Computed values

formula; space group; functional; DOS at the Fermi level [per eV per atom]
AsIn2; P-3m1, no. 164; r2SCAN+rVV10; 0.30
CuNi; Pmmn, no. 59; r2SCAN; 0.90
Al3La2Pd4Sc; P-4m2, no. 115; r2SCAN; 0.65
K3Ce3TiSe8; R-3m; r2SCAN+rVV10; 0.44
AgZnSb; Aem2; r2SCAN; 0.055
Ca2GaGe4Ni3; P-4m2, no. 115; r2SCAN; 0.40
AgS6Ti3; P-31c, no. 163; r2SCAN; 0.41
PrRe2; P63/mmc, no. 194; r2SCAN; 0.75
Sn4AsSe7; Cm; r2SCAN+rVV10; 0.33
Fe2Si7U3; Cmmm, no. 65; r2SCAN; 0.40
InMn2Rh3; Cmmm, no. 65; r2SCAN; 0.42
In8MgPd6; R-3, no. 148; r2SCAN; 0.27
Mg4Ni3Sn8; P-4m2, no. 115; r2SCAN; 0.48
InMg5Sn3; P63/mcm, no. 193; r2SCAN; 0.36
B10FeLa2; Pbam, no. 55; r2SCAN; 0.17
AgAuGa4; P4/mmm, no. 123; r2SCAN; 0.29
Ba2Bi; Pnma, no. 62; r2SCAN+rVV10; 0.071
HfZr2Ru5B2; P4/mbm; r2SCAN; 0.54
Ag2Al7SrY2; R-3m, no. 166; r2SCAN; 0.41
PSnZr3; Cmcm, no. 63; r2SCAN; 0.60
IrRh2Zn9; P-1, no. 2; r2SCAN; 0.36
Cu4Ga3; R-3, no. 148; r2SCAN; 0.26
In4As3Te; I-42m; r2SCAN+rVV10; 0.30
AgTiZr2; P4/mmm, no. 123; r2SCAN; 0.80